DFT results

CaSnP (P4/nmm), (110) surface, ending in CaSnP over CaSnP; r2SCAN+rVV10; isotropic surface stress f (tensile positive): 0.8 N/m
YCrB4 (Pbam), (211) surface plane, outermost layer YCrB4, subsurface YCrB4; r²SCAN; isotropic surface stress f (tensile positive): 1.5 N/m
ZrMn4Al8 (I4/mmm), (110) surface, ending in half a plane of Mn over 2 Al; r²SCAN; isotropic surface stress f (tensile positive): 1.2 N/m
V2PdPt3 (Pmm2), (110) surface plane, outermost layer V2PdPt3, subsurface V2PdPt3; r²SCAN; isotropic surface stress f (tensile positive): 1.9 N/m
Zn3Mn3O8 (C2/m), (20-1) surface plane, outermost layer a half layer of Zn, subsurface Zn and O; r²SCAN; isotropic surface stress f (tensile positive): -0.4 N/m
YbPdGa (Pnma), (101) surface plane, outermost layer PdGa, subsurface Ga; r²SCAN; isotropic surface stress f (tensile positive): 0.7 N/m
BaBi2O5 (Cmcm), (021) surface, ending in O over Ba; r²SCAN; isotropic surface stress f (tensile positive): 1.4 N/m
Ba5Hf4S13 (I4/mmm), (102) surface plane, outermost layer BaS, subsurface HfS2; r2SCAN+rVV10; isotropic surface stress f (tensile positive): 0.7 N/m